Computed values

PBEsol predicts that Ba3Br5Cl (Amm2) has a volume of the unit cell (18 atoms) of 575.2 Å³.

PBEsol predicts that KTi5O4Te2 (P4/mmm) has a unit cell volume (12 atoms) of 201.1 Å³.

r2SCAN+rVV10 gives B20 OsSi a volume of the conventional unit cell of 107.0 Å³ and a number of atoms in the cell of 8.

PBEsol predicts that Co3NiSi2 (Amm2) has a volume of the conventional unit cell (Z = 2) of 125.2 Å³.

r2SCAN predicts that Cs2Li2Cd2Te3Se (C2) has a conventional cell volume of 662.9 Å³, a number of atoms in the cell of 20 and a volume per atom of 33.15 Å³.

PET-OMat-S (machine-learned potential) predicts that Zr3PtAl3Si2 (P-62m) has a cell volume V of 154.9 Å³ and a number of atoms in the cell of 9.

r2SCAN predicts that CaTa2Ni4 (P4/mmm) has a unit-cell volume (77 atoms) of 1296 Å³.

SOGGA gives Hf2BTe (R-3m) a unit cell volume (hexagonal axes, 12 atoms) of 218.1 Å³.

r2SCAN gives Cr2MnFe2B2 (Amm2) a unit cell volume of 139.7 Å³ and a number of atoms in the cell of 14.

r2SCAN predicts that tetragonal double perovskite Sr2GaSbO6 has a volume of the conventional unit cell (20 atoms) of 243.9 Å³.

MACE-MPA-0+D3(BJ) (machine-learned potential) gives Li2NbBiO6 (R-3) a cell volume V (hexagonal axes, 30 atoms) of 348.3 Å³ and a volume per atom of 11.61 Å³.

PET-OMat-S (machine-learned potential) predicts that BiFeO2S (P4mm) has a unit cell volume (5 atoms) of 84.49 Å³.

r2SCAN gives V2Cr4Ga3N3 (I4mm) a unit cell volume (24 atoms) of 284.6 Å³ and a volume per atom of 11.86 Å³.

PBEsol gives Al4B2N4AsP (Cm) a volume of the unit cell of 272.8 Å³ and a number of atoms in the cell of 24.

PET-OMat-S (machine-learned potential) predicts that LiCo7O8 (R-3m) (remark: doubtful) has a unit cell volume (hexagonal axes, 48 atoms) of 459.2 Å³.

r2SCAN gives Ag2HgSiSe2Te2 (Pm) a cell volume V (Z = 2) of 456.4 Å³.